formula & symmetry & functional & remark & result \\
\hline
face-centered cubic gold & - & DFT (PBEsol) & - & unit cell volume 68.01 Å³; number of atoms in the cell 4 \\
SnGe$_3$O$_8$ & P2 & r2SCAN meta-GGA & - & volume of the conventional unit cell 118.0 Å³; number of formula units Z 1 \\
Zn$_6$PAs$_3$ & R$\bar{3}$m & DFT (PBEsol) & - & unit cell volume (hexagonal axes, 30 atoms) 580.6 Å³; volume per atom 19.35 Å³ \\
HfTi$_2$GeO$_8$ & Pmmm & DFT (PBEsol) & - & unit-cell volume (12 atoms) 129.3 Å³ \\
FeReF$_6$ & P$\bar{1}$ & r2SCAN+U & - & unit cell volume (8 atoms) 106.5 Å³; volume per atom 13.31 Å³ \\
Hf$_2$GaN & R$\bar{3}$m & r2SCAN meta-GGA & - & unit cell volume (hexagonal axes) 183.3 Å³; number of atoms in the cell 12 \\
ZnGeP$_2$S$_6$ & R3 & r2SCAN meta-GGA & - & unit cell volume (hexagonal axes, 30 atoms) 663.3 Å³ \\
Ti$_2$CuZn & I4/mmm & DFT (PBEsol) & - & unit-cell volume 113.9 Å³; number of formula units Z 2; volume per atom 14.24 Å³ \\
CaRu$_2$GeP & I4mm & r2SCAN meta-GGA & - & unit cell volume (Z = 2) 169.4 Å³ \\
Cu4Au3Ga2 & C2/m & r2SCAN meta-GGA & - & cell volume V (18 atoms) 257.9 Å³ \\
potassium nitrate (KNO$_3$) & Pmmn & MACE-MPA-0 (machine-learned potential) & - & unit cell volume (Z = 2) 158.5 Å³ \\
La$_2$HfO$_4$ & Pbam & r2SCAN meta-GGA & - & unit cell volume 209.7 Å³; number of formula units Z 2 \\
Nb$_5$Ir$_4$Pd & P4/mmm & r2SCAN meta-GGA & - & unit-cell volume (Z = 1) 159.3 Å³ \\
Sb2AlNAs2 & P3m1 & HSE06 hybrid DFT & - & cell volume 145.7 Å³; number of atoms in the cell 6 \\
Sn$_2$CGe & P$\bar{4}$m2 & r2SCAN meta-GGA & - & volume of the conventional unit cell (Z = 1) 87.70 Å³ \\
SiPd2 & I4/mmm & SevenNet-0 (machine-learned potential) & doubtful: it relaxed to a cell whose proportions differ from the given one's by over 8% & unit cell volume (6 atoms) 86.19 Å³ \\
LiVMo$_2$O$_8$ & C2/c & PBE+U & - & unit cell volume 538.6 Å³; number of atoms in the cell 48; volume per atom 11.22 Å³ \\
Au$_3$Ag$_4$Sn$_2$ & C2/m & DFT (PBEsol) & - & cell volume 325.6 Å³; number of atoms in the cell 18; volume per atom 18.09 Å³ \\
YPdZn & P-62m & r2SCAN meta-GGA & - & volume of the conventional unit cell (Z = 3) 175.5 Å³; volume per atom 19.50 Å³ \\
NiAs-type palladium antimonide & - & vdW-DF-cx & - & unit cell volume (Z = 2) 81.27 Å³; volume per atom 20.32 Å³ \\
CoV4S8 & P63/mmc & r2SCAN meta-GGA & - & unit cell volume 420.7 Å³; number of formula units Z 2; volume per atom 16.18 Å³ \\
CoCu$_3$Al$_4$ & Cmmm & MACE-MPA-0 (machine-learned potential) & - & cell volume V (Z = 2) 203.2 Å³ \\
PtTe2 & P-3m1 & DFT-LDA & - & unit cell volume (3 atoms) 70.43 Å³ \\
cadmium indate (CdIn$_2$O$_4$) & Imma & DFT (PBEsol) & - & volume of the conventional unit cell (28 atoms) 387.3 Å³; volume per atom 13.83 Å³ \\